Computed values

According to DFT-r2SCAN, a (001)-oriented Ni$_{3}$Zr$_{2}$ surface (Cmcm) (treated as non-magnetic) has an electron work function of 3.83 eV.